First-principles data

PbCd$_4$Se$_5$ (I$\bar{4}$)
functional: GW (G0W0@PBE)
calculated E$_g$: 2.21 eV

InSbO3 (Pnma)
functional: r²SCANh
calculated E$_g$: 2.93 eV

Sc$_4$AsSe$_2$ (Cmcm)
functional: r2SCAN
calculated E$_g$: 0.00 eV

La$_3$IrS$_2$ (I4/mmm)
functional: r²SCAN+rVV10
calculated E$_g$: 0.00 eV

Ta$_4$Mo$_3$Fe (Pmmm)
functional: r2SCAN
calculated E$_g$: 0.00 eV

Sr2CuAl (R3m), on the lattice of Sr2PtAl
functional: r2SCAN
calculated E$_g$: 0.00 eV

Li$_4$BaPb$_8$ (I4/mmm)
functional: r2SCAN
calculated E$_g$: 0.00 eV

SrSnNbN$_3$ (Cc)
functional: r2SCAN
calculated E$_g$: 1.73 eV

TlCoCl$_3$ (Pbca)
functional: HSE06
calculated E$_g$: 4.16 eV

Li$_2$Mg$_3$Ti$_5$O$_3$N$_5$F$_2$ (P4/mmm)
functional: r2SCAN
calculated E$_g$: 0.00 eV

C$_{10}$H$_{12}$MnN$_6$O$_2$Se$_2$ (P2$_1$/c)
functional: r²SCAN+rVV10
calculated E$_g$: 1.66 eV

NaSiB$_3$ (Pnma)
functional: DD-RSH-CAM
calculated E$_g$: 0.82 eV